With DFT (r2SCAN), we obtain for SnCu₃P₇ in P2₁/m (temperature: 300) a lattice thermal conductivity in its best direction at 300 K by the Boltzmann equation in r2SCAN of 3.62 W/(m K), a mean lattice thermal conductivity with one isotope of each element at 300 K by the Boltzmann equation in r2SCAN of 3.00 W/(m K), a share of the heat-carrying phonons' scattering that is by four-phonon collisions at 300 K by the Boltzmann equation in r2SCAN of 11.8 %, a free path beyond which half of the heat is carried at 300 K by the Boltzmann equation in r2SCAN of 30.1 nm, a lattice thermal conductivity along a at 300 K by the Boltzmann equation in r2SCAN of 3.02 W/(m K) and a lattice thermal conductivity along b at 300 K by the Boltzmann equation in r2SCAN of 2.85 W/(m K).

With hybrid DFT (HSE06), we obtain for Sn on the Sb site (SnSb) in stibnite diantimony trisulfide in Pnma (direct coordinates 0.35 0.25 0.96, Wyckoff symbol 4c) a transition level above valence band (+1/-1) of 0.69 eV and a transition level below conduction band (+1/-1) of 1.15 eV.